First-principles data

Q: What does DFT-r2SCAN give for the point defect V_Sb^0 in In7As5Sb2 [Immm] (28-atom cell)?
A: The mean outward shift of the defect site's first shell of neighbours is 0.061 Å and the largest shift of a host atom is 0.209 Å.

Task: estimate the DFT-r2SCAN result for the point defect V_Fe^0 (next to 8 Ni and 4 Pt) in Fe2CoPt2Ni3 [P4mm] (32-atom cell).
Answer: mean outward shift of the defect site's first shell of neighbours -0.016 Å and largest shift of a host atom 0.039 Å

Q: What does r2SCAN+rVV10 give for the point defect V_Se^0 (site 5 of 6) in PdZrMoSe6 [Cm] (27-atom cell)?
A: The mean outward shift of the defect site's first shell of neighbours is 0.077 Å and the largest shift of a host atom is 0.197 Å.

Q: What does DFT-r2SCAN give for the point defect V_Si^0 in Sc6PdSi2 [P31m] (27-atom cell)?
A: The mean outward shift of the defect site's first shell of neighbours is 0.042 Å and the largest shift of a host atom is 0.384 Å.

Task: estimate the DFT-r2SCAN result for the point defect V_Si^0 in K2SiAs2 [Ibam] (30-atom cell).
Answer: mean outward shift of the defect site's first shell of neighbours -0.321 Å and largest shift of a host atom 0.495 Å

Q: What does DFT-r2SCAN give for the point defect V_Ba^0 in BaCaIr2N2 [P-4m2] (24-atom cell)?
A: The mean outward shift of the defect site's first shell of neighbours is 0.029 Å and the largest shift of a host atom is 0.243 Å.

Task: estimate the DFT-r2SCAN result for a neutral K vacancy (site 1 of 2) in K2SrThS4 [P2/m] (48-atom cell).
Answer: mean outward shift of the defect site's first shell of neighbours 0.065 Å and largest shift of a host atom 0.113 Å

Task: estimate the DFT-PBEsol result for the point defect Vac_Cu^0 in sulvanite-type Cu3VSe4 (32-atom cell).
Answer: mean outward shift of the defect site's first shell of neighbours -0.107 Å and largest shift of a host atom 0.109 Å

Task: estimate the DFT-r2SCAN result for a neutral In-on-Na antisite in NaCd2InS4 [I-42m] (32-atom cell).
Answer: mean outward shift of the defect site's first shell of neighbours 0.162 Å and largest shift of a host atom 0.174 Å

Task: estimate the DFT-r2SCAN result for the point defect V_Zn^0 in ZnTa2N4 [Fd-3m] (28-atom cell).
Answer: mean outward shift of the defect site's first shell of neighbours 0.086 Å and largest shift of a host atom 0.088 Å

Task: estimate the DFT-r2SCAN result for the point defect Rh_Ca^0 in Ca2Rh6B [Fm-3m] (36-atom cell).
Answer: mean outward shift of the defect site's first shell of neighbours -0.133 Å and largest shift of a host atom 0.136 Å

Task: estimate the DFT-HSE06 result for a neutral O vacancy (site 2 of 5) in Tl2Se2O5 [P1] (27-atom cell).
Answer: mean outward shift of the defect site's first shell of neighbours -0.275 Å and largest shift of a host atom 0.931 Å